{"compound": "hcp silver", "space_group": "P63/mmc", "method": "SCAN+rVV10", "cell volume (2 atoms) [Å³]": 33.78, "volume per atom [Å³]": 16.89}
{"compound": "Bi1 Sb1 Se3", "space_group": "Cm", "method": "PBE+D3(BJ)", "volume of the unit cell [Å³]": 534.8, "number of formula units Z": 4}
{"compound": "Au3 Ga1 Sb1 Zn3", "space_group": "R3m", "method": "MACE-MPA-0 (machine-learned potential)", "conventional cell volume (hexagonal axes) [Å³]": 455.5, "number of formula units Z": 3, "volume per atom [Å³]": 18.98}
{"compound": "C18H16Cl2N4O2Te2", "space_group": "P-1", "method": "r2SCAN+D3(BJ)", "volume of the unit cell (44 atoms) [Å³]": 520.2, "volume per atom [Å³]": 11.82}
{"compound": "disilicon carbide", "space_group": "P2/m", "method": "Tersoff (force field)", "remark": "doubtful: it relaxed to a cell whose proportions differ from the given one's by over 8%", "unit cell volume [Å³]": 154.0, "number of formula units Z": 4}
{"compound": "K2 O8 Rb1 Tb1 V2", "space_group": "P-3m1", "method": "r2SCAN", "unit cell volume [Å³]": 234.5, "number of atoms in the cell": 14}
{"compound": "In3Ga4BSb8", "space_group": "P3m1", "method": "PBEsol", "unit cell volume (Z = 1) [Å³]": 470.6, "volume per atom [Å³]": 29.41}
{"compound": "skutterudite cobalt triarsenide", "method": "rVV10", "unit cell volume (32 atoms) [Å³]": 585.9, "volume per atom [Å³]": 18.31}
{"compound": "As1 Bi1 Pd2", "space_group": "P21/c", "method": "r2SCAN", "unit-cell volume [Å³]": 316.3, "number of formula units Z": 4}
{"compound": "Ca3 Cu2", "space_group": "P-3m1", "method": "LDA", "unit-cell volume [Å³]": 120.0, "number of formula units Z": 1, "volume per atom [Å³]": 24.00}
{"compound": "Pt1 W3", "space_group": "P21/m", "method": "r2SCAN", "unit cell volume (32 atoms) [Å³]": 499.8}
{"compound": "hcp tantalum", "method": "PBE", "unit cell volume (2 atoms) [Å³]": 37.45, "volume per atom [Å³]": 18.73}